At the r²SCAN level, NiTiO3 (space group C2/m) shows a unit-cell volume of 222.6 Å³, a number of formula units Z of 4 and a volume per atom of 11.13 Å³.
At the r²SCAN level, Hf3TaN (space group Pm-3m) shows a unit-cell volume of 87.50 Å³, a number of formula units Z of 1 and a volume per atom of 17.50 Å³.
According to HSE06, SrGe2O5 (space group Pbam) has a unit-cell volume (Z = 4) of 369.9 Å³.
At the PBEsol level, Ca3Zn2Si4 (space group C2/m) shows a unit-cell volume (18 atoms) of 365.5 Å³.
According to revPBE, Zr3Si (space group Pm-3m) has a unit-cell volume (Z = 1) of 81.18 Å³.
According to r²SCAN, Sr12Cu6In (space group Im-3) has a unit-cell volume (Z = 2) of 1339 Å³.
According to PW91, HfSnO4 (space group Pnc2) has a unit-cell volume of 150.5 Å³ and a number of atoms in the cell of 12.
At the PBEsol level, Mg3Ir2PdIn3 (space group P-62m) shows a unit-cell volume of 156.9 Å³ and a number of atoms in the cell of 9.
At the r²SCAN level, BaCuAlSi2S7 (space group P31) shows a unit-cell volume of 797.0 Å³ and a number of atoms in the cell of 36.
According to LDA, AlSCl (space group P3m1) has a unit-cell volume of 66.06 Å³, a number of formula units Z of 1 and a volume per atom of 22.02 Å³.
At the LDA level, Pt3RhAl4 (space group R3) shows a unit-cell volume (hexagonal axes) of 336.5 Å³, a number of formula units Z of 3 and a volume per atom of 14.02 Å³.
According to r²SCAN, Au4Be3 (space group R3) has a unit-cell volume (hexagonal axes, Z = 3) of 300.9 Å³ and a volume per atom of 14.33 Å³.
According to r²SCAN, D022 TiAl3 (space group I4/mmm) has a unit-cell volume of 125.2 Å³ and a number of atoms in the cell of 8.
At the vdW-DF-cx level, Cd3N2 (space group R-3c) shows a unit-cell volume (hexagonal axes) of 469.4 Å³ and a number of formula units Z of 6.
At the LDA level, TaNbCo4B4 (space group Cmmm) shows a unit-cell volume of 185.1 Å³ and a number of formula units Z of 2.
According to r2SCAN+rVV10, KTlBr2 (space group R-3m) has a unit-cell volume (hexagonal axes) of 426.7 Å³ and a number of atoms in the cell of 12.
At the r2SCAN+rVV10 level, MnSb2Se5 (space group P63/mmc) shows a unit-cell volume of 409.4 Å³ and a number of atoms in the cell of 16.
According to r²SCAN, CuAlTeS (space group Cc) has a unit-cell volume of 359.4 Å³ and a number of formula units Z of 4.
At the PBEsol level, TaCo4Al3 (space group I4/mmm) shows a unit-cell volume (16 atoms) of 192.8 Å³ and a volume per atom of 12.05 Å³.
At the PBE level, L12 LiAl3 shows a unit-cell volume (Z = 1) of 65.27 Å³.
At the rigid-ion Morse (force field) level, BaSr2NiSi2O8 (space group P-3m1) shows a unit-cell volume of 188.7 Å³ and a number of atoms in the cell of 14.
At the HSE06 level, CaIrO3-type MgGeO3 shows a unit-cell volume (20 atoms) of 181.1 Å³ and a volume per atom of 9.057 Å³.
At the r²SCAN level, Mg2Ir2Ga (space group Immm) shows a unit-cell volume (10 atoms) of 168.7 Å³.
According to r²SCAN, V2Cu3Ir3 (space group P-6m2) has a unit-cell volume (Z = 1) of 103.9 Å³.
According to PET-OMat-S (machine-learned potential), Cd3ZnS4 (space group P3m1) has a unit-cell volume of 197.2 Å³ and a number of formula units Z of 1.
At the r2SCAN0 level, zircon-type ScAsO4 shows a unit-cell volume of 271.7 Å³ and a number of formula units Z of 4.
According to EAM (force field), PtCu5Al4 (space group P3m1) has a unit-cell volume (10 atoms) of 139.8 Å³ and a volume per atom of 13.98 Å³.
According to HSE06, CdHfN2 (space group P3m1) has a unit-cell volume of 54.44 Å³, a number of atoms in the cell of 4 and a volume per atom of 13.61 Å³.
At the PBEsol level, La2RhSe (space group R-3m) shows a unit-cell volume (hexagonal axes) of 319.4 Å³ and a number of atoms in the cell of 12.
According to SevenNet-0 (machine-learned potential), monoclinic InGaO3 (space group C2/m) has a unit-cell volume of 256.9 Å³ and a number of formula units Z of 4.
According to PET-OMAD-S (machine-learned potential), TaZrInGa (space group P4mm) has a unit-cell volume (Z = 1) of 73.78 Å³.
According to LDA, InAl3P3As (space group Pmm2) has a unit-cell volume of 173.6 Å³ and a number of atoms in the cell of 8.